| Compound | Space group | Functional | Result |
|---|---|---|---|
| Ta₃Te₄S₂ | C2/m, No. 12 | r2SCAN | ΔEf -0.68 eV/atom |
| InZr₆Sc | P6̄m2, No. 187 | r2SCAN | CIELAB lightness 81; CIE 1976 a* coordinate 1; CIE 1976 b* coordinate 1; C* (CIELAB color) 2 |
| CoKBr₄ | Fddd, No. 70 | r2SCAN+U+rVV10 | energy above the hull (EAH) 154 meV per atom; volumetric mass density 3.30 g cm⁻³ |
| AgY₂LiSe₄ | P2/m, No. 10 | r2SCAN | effective hole mass along a direction 17° from the a axis 0.31 m0; effective hole mass parallel to b 1.0 m0; effective hole mass along a direction tilted 17° from the normal to the a–b plane 1.6 m0 |